[r2SCAN meta-GGA] Y4PtSeS2 (P2/m): hull distance = 35 meV per atom, crystal binding energy relative to isolated atoms = 5.78 eV per atom, N(E_F) = 0.49 per eV per atom, bare Sommerfeld coefficient = 9.20 mJ/(mol K²), calculated density = 6.30 g cm⁻³, heat of formation with spin-orbit effects included = -1.949 eV per atom
[r2SCAN meta-GGA] hexagonal SrCa₄Al₅Sn (P6̄m2, hexagonal): hull distance = 59 meV per atom, crystal binding energy relative to isolated atoms = 3.26 eV per atom, N(E_F) = 0.37 per eV per atom, bare Sommerfeld coefficient = 9.6 mJ/(mol K²), calculated density = 2.89 g cm⁻³, heat of formation with spin-orbit effects included = -0.413 eV per atom
[r2SCAN meta-GGA] orthorhombic Ti₄V₃Co₅ (Amm2, orthorhombic): hull distance = 103 meV per atom, crystal binding energy relative to isolated atoms = 4.92 eV per atom, N(E_F) = 0.94 per eV per atom, bare Sommerfeld coefficient = 26.6 mJ/(mol K²), calculated density = 6.86 g cm⁻³
[r²SCAN+rVV10] amorphous ZnO-SnO₂ (molar ratio 77:23) (remark: a learned potential made the glass): S_vib(300 K) = 2.72 k_B per atom, ZPE = 60.4 meV per atom
[r2SCAN meta-GGA] cubic BaAuGa (P2₁3, cubic): hull distance = 0.0 meV per atom, crystal binding energy relative to isolated atoms = 3.50 eV per atom, N(E_F) = 0.23 per eV per atom, bare Sommerfeld coefficient = 1.62 mJ/(mol K²), calculated density = 7.93 g cm⁻³, heat of formation with spin-orbit effects included = -0.756 eV per atom
[r2SCAN meta-GGA] tetragonal Sc₄Zr (I4/m, tetragonal): hull distance = 75 meV per atom, crystal binding energy relative to isolated atoms = 4.29 eV per atom, N(E_F) = 1.23 per eV per atom, bare Sommerfeld coefficient = 14.55 mJ/(mol K²), calculated density = 3.68 g cm⁻³
[r2SCAN meta-GGA] NbWB (Cmcm): hull distance = 18 meV per atom, crystal binding energy relative to isolated atoms = 7.42 eV per atom, N(E_F) = 0.30 per eV per atom, bare Sommerfeld coefficient = 2.10 mJ/(mol K²), calculated density = 12.33 g cm⁻³, heat of formation with spin-orbit effects included = -0.548 eV per atom
[r2SCAN meta-GGA] tetragonal Ca₅AgSn₄ (P4/mmm, tetragonal): hull distance = 90 meV per atom, crystal binding energy relative to isolated atoms = 3.24 eV per atom, N(E_F) = 0.35 per eV per atom, bare Sommerfeld coefficient = 8.4 mJ/(mol K²), calculated density = 4.77 g cm⁻³, heat of formation with spin-orbit effects included = -0.611 eV per atom
[PBEsol+DMFT] tetragonal RuSe₂ (P4₂/mnm, tetragonal): Sommerfeld parameter γ = 3.429 mJ/(mol K²)
[r2SCAN meta-GGA] Pb3Zn3WO6(PO4)2 (P321): heat capacity C_v at 50 K = 126 J/(mol K), heat capacity C_v at 100 K = 230 J/(mol K), heat capacity C_v at 200 K = 352 J/(mol K), heat capacity C_v at 298 K = 426 J/(mol K), heat capacity C_v at 600 K = 520 J/(mol K), heat capacity C_v at 1000 K = 552 J/(mol K)
[r2SCAN meta-GGA] BaAu2Al3 (C2/m): hull distance = 57 meV per atom, crystal binding energy relative to isolated atoms = 3.83 eV per atom, N(E_F) = 0.35 per eV per atom, bare Sommerfeld coefficient = 4.98 mJ/(mol K²), calculated density = 7.59 g cm⁻³, heat of formation with spin-orbit effects included = -0.581 eV per atom
[DFT (PBEsol)] delafossite AgAlO₂ (R3̄m, rhombohedral), at 6 GPa: lowest zone-center optical phonon frequency (negative if imaginary) = 95.82 1/cm, linear thermal expansion coefficient perpendicular to the c axis at 300 K = 7.694 10⁻⁶/K, heat capacity C_p at 300 K = 72.32 J/(mol K), S(298.15 K) = 67.92 J/(mol K)
[r2SCAN meta-GGA] triclinic Pd₈PtAu₃ (P1̄, triclinic): hull distance = 19 meV per atom, crystal binding energy relative to isolated atoms = 4.11 eV per atom, N(E_F) = 1.14 per eV per atom, bare Sommerfeld coefficient = 32.3 mJ/(mol K²), calculated density = 14.53 g cm⁻³, heat of formation with spin-orbit effects included = -0.057 eV per atom
[r2SCAN meta-GGA] tetragonal ScZr₂Ag (P4mm, tetragonal): hull distance = 50 meV per atom, crystal binding energy relative to isolated atoms = 4.65 eV per atom, N(E_F) = 0.75 per eV per atom, bare Sommerfeld coefficient = 7.04 mJ/(mol K²), calculated density = 6.37 g cm⁻³
[r²SCAN+rVV10] tetragonal CaZrSb (P4/nmm, tetragonal): hull distance = 21 meV per atom, crystal binding energy relative to isolated atoms = 4.59 eV per atom, N(E_F) = 0.27 per eV per atom, bare Sommerfeld coefficient = 1.89 mJ/(mol K²), calculated density = 5.29 g cm⁻³, heat of formation with spin-orbit effects included = -0.926 eV per atom
[r2SCAN meta-GGA] tetragonal Pt₂Ge (P4/nmm, tetragonal): hull distance = 112 meV per atom, crystal binding energy relative to isolated atoms = 5.40 eV per atom, N(E_F) = 0.16 per eV per atom, bare Sommerfeld coefficient = 1.14 mJ/(mol K²), calculated density = 16.14 g cm⁻³, heat of formation with spin-orbit effects included = -0.265 eV per atom